First-principles data

MACE-MPA-0 (machine-learned potential) run on MgCu2-type Ru2Th finished: unit cell volume = 453.7 Å³, number of atoms in the cell = 24, volume per atom = 18.90 Å³
PBEsol run on spinel GaFe2O4 finished: unit cell volume (56 atoms) = 582.9 Å³, volume per atom = 10.41 Å³
r²SCAN+rVV10 run on RbNaCuI3 [Cmcm] finished: unit cell volume = 817.0 Å³, number of formula units Z = 4
HSE06 run on monoclinic InAl7Ir2Ba2 [P2/m] finished: cell volume = 263.7 Å³, number of atoms in the cell = 12
PBEsol run on orthorhombic AsTaO4 [Cmc21] finished: unit-cell volume = 312.6 Å³, number of formula units Z = 4
PBE+D3(BJ) run on 1T-TiSe2 finished: volume of the unit cell = 61.51 Å³, number of formula units Z = 1
r2SCAN run on monoclinic BiRbO2 [C2/c] finished: unit cell volume (Z = 4) = 341.8 Å³, volume per atom = 21.36 Å³
LDA run on cubic ZrRbCsCl6 [F-43m] finished: volume of the unit cell = 976.4 Å³, number of formula units Z = 4